Q: What does PBEsol give for AgMgBi in C2/m?
A: The volume per atom is 23.8 Å^3/atom.

Q: What does r2SCAN give for Al2B6N5P3 in P3m1 (-2% uniaxial strain along [1-100])?
A: The volume per atom is 9.2 Å^3/atom.

Task: estimate the PBEsol result for Na3CrO4 in I-42m.
Answer: volume per atom 13.7 Å^3/atom

Task: estimate the r2SCAN result for Zr2Nb4C3Sb3 in C2/c.
Answer: volume per atom 16.6 Å^3/atom